We ran r2SCAN+rVV10 on BrOTl [Pmmn, No. 59] and found that its cell volume is 137.3 Å³ and its number of atoms in the cell is 6. We ran r²SCAN on PdSb2Zr6 [P-62m, No. 189] and found that its cell volume (9 atoms) is 197.8 Å³. We ran r2SCAN+rVV10 on Cl6HgPd [R-3, No. 148] and found that its cell volume (hexagonal axes, Z = 3) is 545.5 Å³ and its volume per atom is 22.73 Å³. When FeMnNi2 [P4/mmm, No. 123] is calculated with PET-OMat-S (machine-learned potential), the cell volume is 46.58 Å³ and the number of atoms in the cell is 4. We ran r2SCAN+rVV10 on NaPt2Se3 [P63mc] and found that its cell volume (Z = 4) is 534.0 Å³ and its volume per atom is 22.25 Å³. When AlB2-type chromium diboride is calculated with LAK, the cell volume (3 atoms) is 24.19 Å³. We ran GGA-PBEsol on Ir2PdTa3 [P4/mmm, No. 123] and found that its cell volume is 94.15 Å³, its number of atoms in the cell is 6 and its volume per atom is 15.69 Å³. We ran GGA-PBEsol on AuSn3Sr [I4mm, No. 107] and found that its cell volume is 271.1 Å³, its number of formula units Z is 2 and its volume per atom is 27.11 Å³.